DFT results

compound, space group, functional, result
Pb2BiO6As, "Cmc21, #36", r²SCAN, volume of the conventional unit cell 660.8 Å³; number of formula units Z 4
Co4Mn3ScSb4, "P-43m, #215", r²SCAN, unit cell volume (12 atoms) 209.6 Å³; volume per atom 17.47 Å³